First-principles data

When CoMn<sub>2</sub>B<sub>2</sub> in No. 65 is calculated with HSE06, the magnetic moment is 8.07 μB/formula unit.